Computed values

| Formula | Symmetry | Method | Result |
|---|---|---|---|
| antifluorite Mg2C | - | GGA-PBEsol | conventional cell volume (Z = 4) 159.5 Å³ |
| ordered Ge0.1Si0.9 | #44 | GGA-PBEsol | conventional cell volume 406.0 Å³; number of atoms in the cell 20; volume per atom 20.30 Å³ |